DFT results

Ta8Si3B12 in P-62m, #189
functional: r²SCAN
modulus of rigidity (G): 128 GPa
E-modulus: 328 GPa

Li3VO4·8H2O in P1, #1
functional: r2SCAN+rVV10
modulus of rigidity (G): 14.0 GPa
E-modulus: 37.8 GPa
negative ratio of transverse to axial strain: 0.35
calculated density: 1.70 g cm⁻³
bulk modulus (K): 42.7 GPa
A^U: 0.25